Task: estimate the PET-MAD-S 1.6 (machine-learned potential) result for Cd₆S₂Te₃Se [Cm].
Answer: volume of the unit cell 736.1 Å³, number of formula units Z 2 and volume per atom 30.67 Å³

Q: What does rev-vdW-DF2 give for the Ca-Mn-Co compound CaMnCo₁₀ [P6/mmm]?
A: The unit cell volume (Z = 1) is 153.9 Å³ and the volume per atom is 12.83 Å³.